Calculated properties

AuSnIrS3 (space group Cmcm)
functional: DFT-r2SCAN
density of states at the Fermi level: 0.30 per eV per atom

PtRh4 (space group Immm)
functional: DFT-r2SCAN
density of states at the Fermi level: 1.36 per eV per atom

Pt12MnTi3 (space group P4/mmm)
functional: DFT-r2SCAN
density of states at the Fermi level: 0.49 per eV per atom

Sr6NiGa (space group Amm2)
functional: DFT-r2SCAN
density of states at the Fermi level: 0.79 per eV per atom